First-principles data

When strontium tellurite (SrTeO$_{3}$) (P2$_{1}$/c, no. 14) is calculated with DFT-r2SCAN, the per-axis rms displacement of Sr atoms from equilibrium at 298 K is 0.094 Å, the per-axis rms displacement of Te atoms from equilibrium at 298 K is 0.087 Å and the per-axis rms displacement of O atoms from equilibrium at 298 K is 0.121 Å. When ErSF (P4/nmm) is calculated with DFT-r2SCAN, the per-axis rms displacement of Er atoms from equilibrium at 298 K is 0.068 Å, the per-axis rms displacement of S atoms from equilibrium at 298 K is 0.071 Å and the per-axis rms displacement of F atoms from equilibrium at 298 K is 0.086 Å. When IrYSr$_{3}$O$_{6}$ (R$\bar{3}$c, no. 167) is calculated with DFT-r2SCAN, the per-axis rms displacement of Sr atoms from equilibrium at 298 K is 0.075 Å, the per-axis rms displacement of Y atoms from equilibrium at 298 K is 0.064 Å, the per-axis rms displacement of Ir atoms from equilibrium at 298 K is 0.055 Å and the per-axis rms displacement of O atoms from equilibrium at 298 K is 0.082 Å.